* monoclinic K2Mo2O7 (C2/m): r2SCAN effective electron mass at 20° to the [10−1] direction 5.7 m_0, effective mass of electrons in the [101] direction 7.6 m_0, conduction-band effective mass along b 38 m_0
* trigonal TiZn2 (P-3m1): optB86b-vdW formation energy from the elements -0.14 eV atom⁻¹